Computed values

| Formula | Symmetry | Method | Unit cell volume (5 atoms) [Å³] |
|---|---|---|---|
| Th$_{2}$PI$_{2}$ | P-3m1 | r²SCAN+rVV10 | 165.1 |